First-principles data

- chalcopyrite CuGaTe2, holes: r²SCAN + SOC (remark: The undoped crystal's own electrons and holes change the coefficient by 10 μV/K or more up to 10¹⁹ per cm³ at 900 K, and the second set's often at heavier doping and lower temperature too. Those values hang on the gap, and on giving electrons and holes the same relaxation time. r2SCAN usually makes a gap too narrow. HSE06 gives these bands a gap of 1.18 eV) maximum S²σ/τ at 600 K for abs(S) ≥ 100 μV/K 16 ×10¹⁰ W/(m K² s), maximum S²σ/τ at 900 K for abs(S) ≥ 100 μV/K 38 ×10¹⁰ W/(m K² s)
- Li4BaCu3F12 (space group Im-3): r²SCAN+U computed E_g^dir 3.99 eV
- RbYO2 (space group R-3m), H_{i} center: r²SCAN with HSE06 band edges E(+/−) - E_VBM 3.64 eV, E_CBM - E(+/−) 1.52 eV
- Ge2TeI2 (space group R-3m), H_{i} center: r²SCAN+rVV10, against HSE06's band edges donor ionization energy ΔE_D from the conduction band edge 1.24 eV, acceptor ionisation energy (E_A − E_V) 0.40 eV, depth of the deepest CTL from the closest band edge 0.40 eV, H⁺ interstitial formation energy at the valence band edge 1.29 eV
- Mo2Ni9Zn (space group P4/mmm): r2SCAN Mo 4d partial density of states at the Fermi level per eV per Mo atom 2.17, Ni 3d partial density of states at the Fermi level per eV per Ni atom 0.68, Zn 3d partial density of states at the Fermi level per eV per Zn atom 0.005
- AlI3Cl4 (space group Pmn2_1): r²SCAN+rVV10 ΔE_hull 59 meV/atom, E_coh per atom 2.61 eV per atom, density 3.26 g/cm3, spin-orbit-corrected formation energy per atom -0.942 eV per atom
- Ti3Fe2Zn (space group P4/mmm): r2SCAN formation enthalpy -0.23 eV per atom
- AgZnInTe3 (space group Cm): HSE06 + SOC intrinsic thermopower at 600 K -430 uV/K, intrinsic thermopower at 900 K -294 uV/K